We ran DFT-PBEsol on Ni$_9$Sn intermetallic in P4/mmm, no. 123 and found that its crystal density is 9.59 g/cm^3, its energy above the convex hull of competing phases is 28 meV atom⁻¹ and its D(E$_F$) is 1.36 per eV per atom.

When a monoclinic Ni$_3$Sn$_4$(100)/tetragonal AgTcO$_4$(101) junction is calculated with r²SCAN+rVV10, the closest atomic contact across the interface is 1.77 Å.

When K2PtO2 in Immm is calculated with DFT-r2SCAN, the electron effective mass along b is 1.8 m_e, the conduction-band effective mass along a is 3.7 m_e and the electron effective mass along the c axis is 25 m_e.

When BaCa(CO3)2 in P321 is calculated with DFT-r2SCAN (remark: signs depend on the cell's orientation), the ionic contribution to the Pockels coefficient r$_{11}$ is 0.21 pm/V and the ionic contribution to the Pockels coefficient r$_{41}$ is -0.13 pm/V.

We ran r²SCAN + spin-orbit coupling on electron carriers in P-gold monobromide and found that its 300 K Seebeck coefficient when doped to 1e+18 carriers per cubic centimeter is -451 μV K⁻¹, its 300 K Seebeck coefficient when doped to 1e+19 carriers per cubic centimeter is -256 μV K⁻¹, its 300 K Seebeck coefficient when doped to 1e+20 carriers per cubic centimeter is -110 μV K⁻¹ and its 300 K Seebeck coefficient when doped to 1e+21 carriers per cubic centimeter is -78 μV K⁻¹.

When V$_6$CuAl$_5$ intermetallic in Immm, no. 71 is calculated with DFT-r2SCAN, the ρ × λ (worst axis) is 35.5 ×10⁻¹⁶ Ω m².

We ran DFT-r2SCAN on Sr$_3$Ni$_6$Sb$_4$P$_2$ in Immm, no. 71 and found that its crystal density is 6.68 g/cm^3, its energy above the convex hull of competing phases is 63 meV atom⁻¹, its cohesive energy per atom is 4.01 eV/atom and its D(E$_F$) is 0.63 per eV per atom.

When the barium calcium magnesium fluoride BaCaMgF$_6$ in P-31c, no. 163 is calculated with DFT-r2SCAN, the Bader volume averaged over Ba sites is 26.5 Å³, the Bader volume averaged over Ca sites is 11.8 Å³, the Bader volume averaged over Mg sites is 4.5 Å³ and the Bader volume averaged over F sites is 17.5 Å³.

When BNbO$_4$ in F-43m, no. 216 is calculated with BEEF-vdW, the formation enthalpy is -2.52 eV/atom.

We ran r²SCAN+rVV10 on the thallium uranium sulfide Tl$_2$U$_2$S$_5$ in Cmce, no. 64 and found that its largest sphere-integrated spin magnetic moment is 1.85 μ_B and its energy of the lowest competing magnetic order relative to the lowest altermagnetic order is -5.8 meV per magnetic atom.

We ran r²SCAN + spin-orbit coupling on WFe2B4 in Immm and found that its MAE/V is 0.76 MJ/m³ and its anisotropy energy E$_{ani}$ is 0.14 meV per magnetic atom.

When AlBP$_2$ in R3m, no. 160 (at a pressure of 3 GPa) is calculated with PBEsol+D3(BJ) (remark: doubtful: the gap is so narrow that the bands may be crossed or inverted), the calculated band gap E$_g$ is 0.09 eV.